V2MnFe (Fm-3m) by r2SCAN meta-GGA -> ΔE_hull 15 meV per atom, atomization energy per atom 4.46 eV/atom, density of states at the Fermi level 0.40 per eV per atom, bare Sommerfeld coefficient 3.80 mJ/(mol K²), crystal density 6.67 g/cm3
CaCu2GaAl (P4/nmm) by r2SCAN meta-GGA -> ΔE_hull 97 meV per atom, atomization energy per atom 3.54 eV/atom, density of states at the Fermi level 0.43 per eV per atom, bare Sommerfeld coefficient 5.10 mJ/(mol K²), crystal density 4.96 g/cm3